First-principles data

Mn5AgGe4 (P31m, trigonal)
functional: r²SCAN
cell volume V (Z = 8): 1210 Å³

Y2HfN3 (P63/mmc)
functional: r²SCAN
cell volume V (Z = 2): 161.4 Å³

Ta3Cu2 (Fmmm, orthorhombic)
functional: r²SCAN
cell volume V: 312.2 Å³
number of atoms in the cell: 20
volume per atom: 15.61 Å³

Be12V (I4/mmm, tetragonal)
functional: PET-OMat-S (machine-learned potential)
cell volume V: 216.4 Å³
number of atoms in the cell: 26

LiOH (P4/nmm)
functional: PBE0
cell volume V (6 atoms): 56.58 Å³

Mg3Hg2Se5 (I-4m2)
functional: PBEsol+D3
cell volume V: 536.4 Å³
number of formula units Z: 2

BaSrPbGe (C2, monoclinic)
functional: GGA-PBEsol
cell volume V: 271.2 Å³
number of atoms in the cell: 8

CaGe2 (P63mc)
functional: GGA-PBEsol
cell volume V: 137.9 Å³
number of atoms in the cell: 6

Cu6Cd3Sb4Se12 (R3, rhombohedral)
functional: r²SCAN
cell volume V (hexagonal axes): 1874 Å³
number of formula units Z: 3

WNi6In (P4/mmm)
functional: PET-OMat-S (machine-learned potential)
cell volume V: 99.50 Å³
number of atoms in the cell: 8

Zn2Ga3InO8 (R-3m, rhombohedral)
functional: r²SCAN
cell volume V (hexagonal axes): 457.9 Å³
number of formula units Z: 3

SnS (Imm2, orthorhombic)
functional: optB88-vdW
cell volume V: 102.8 Å³
number of formula units Z: 2

Co2CuAl4 (C2/m, monoclinic)
functional: PET-OMat-S (machine-learned potential)
cell volume V (Z = 2): 190.3 Å³

laitakarite (Bi4Se3)
functional: HSE06+D3(BJ)
cell volume V (hexagonal axes): 603.1 Å³
number of atoms in the cell: 21

Ni9Cd3O16 (C2, monoclinic)
functional: PBE+U
cell volume V (Z = 2): 624.4 Å³

HfZrO4 (R-3m, rhombohedral)
functional: GGA-PBE
cell volume V (hexagonal axes): 198.4 Å³
number of atoms in the cell: 18

NbMoSe4 (Pm)
functional: GFN1-xTB (tight binding)
cell volume V (6 atoms): 109.7 Å³

MgZn4Te2Se3 (P1)
functional: r²SCAN
cell volume V: 257.5 Å³
number of formula units Z: 1

RaSe3S4 (P3, trigonal)
functional: r2SCAN+rVV10
cell volume V: 691.7 Å³
number of atoms in the cell: 24

C20H20S2 (P-1, triclinic)
functional: rVV10
cell volume V (42 atoms): 392.4 Å³

Ni2Cu5 (R-3m)
functional: EAM (force field)
cell volume V (hexagonal axes): 242.6 Å³
number of formula units Z: 3
volume per atom: 11.55 Å³

orthorhombic perovskite LaMnO3
functional: GGA-PBE
cell volume V: 245.2 Å³
number of formula units Z: 4

Zn5In2Se8 (I-4m2, tetragonal)
functional: GGA-PBEsol
cell volume V (30 atoms): 730.0 Å³

Sr4As2HBr (R-3m, rhombohedral)
functional: rSCAN
cell volume V (hexagonal axes, 24 atoms): 728.1 Å³

tetragonal YC2 (I4/mmm, tetragonal)
functional: r²SCAN
cell volume V: 83.58 Å³
number of formula units Z: 2
volume per atom: 13.93 Å³

GaAl3Sb3As (R3m, rhombohedral)
functional: GGA-PBEsol
cell volume V (hexagonal axes): 657.4 Å³
number of formula units Z: 3

Ti3Al (P63/mmc)
functional: r2SCAN+rVV10
cell volume V: 131.6 Å³
number of formula units Z: 2
volume per atom: 16.45 Å³

TaNbO4 (P21/c)
functional: MACE-MPA-0 (machine-learned potential)
cell volume V: 145.7 Å³
number of formula units Z: 2

Ba2Au6MgTl5 (Pm, monoclinic)
functional: GGA-PBEsol
cell volume V (14 atoms): 347.4 Å³
volume per atom: 24.82 Å³

LiTaO3 (P4/mbm, tetragonal)
functional: LDA
cell volume V: 109.6 Å³
number of atoms in the cell: 10
volume per atom: 10.96 Å³

CsNa2Au3Bi2 (R-3m)
functional: LAK
remark: doubtful: it relaxed to a cell whose proportions differ from the given one's by over 8%
cell volume V (hexagonal axes): 779.0 Å³
number of formula units Z: 3
volume per atom: 32.46 Å³

NaV4BiO8 (R3m)
functional: GGA-PBE
remark: doubtful
cell volume V (hexagonal axes): 477.1 Å³
number of atoms in the cell: 42
volume per atom: 11.36 Å³